Formula; Symmetry; Method; Remark; Total spin moment [μB per formula unit]
Cs2SrH2F2; I4/mmm; r2SCAN meta-GGA; -; 0.00
BiSc3O6; Pbcm; r2SCAN+rVV10; -; 0.00
HfNI; R-3m; r2SCAN+rVV10; -; 0.00
Sc4SiS2; Cmcm; r2SCAN meta-GGA; -; 0.00
WC-type NbN; -; r2SCAN meta-GGA; -; 0.00
Ca8Ti15SiO40; Cm; r2SCANh; -; 0.00
HFeO2; Pnma; TPSS; other calculations of this phase find no net moment; 1.00
NiF3; P2/m; r2SCAN+U+rVV10; -; 2.0
Hf2NbC3; P-3m1; r2SCAN meta-GGA; -; 0.00
GaSi2Sb; Pmn21; r2SCAN+rVV10; -; 0.00
FeOCl·2H2O; P2/c; r2SCAN+rVV10; -; 0.00
Fe2Ni; P-3m1; DFT (PBEsol); -; 5.62
GdFeF6; Fm-3m; DFT (PBE); -; 2.0
CsNpVBr6; P312; r2SCAN+U; -; 7.00
Co2CuAs; Pnma; DFT (PBE); -; 0.00
NaAlNpO5; C2/c; r2SCAN meta-GGA; -; 0.00